First-principles data

formula	symmetry	method	interband ε2 (3 eV)	interband ε2 (5 eV)
tricopper silicide	I4/mmm	r2SCAN	7.7	9.1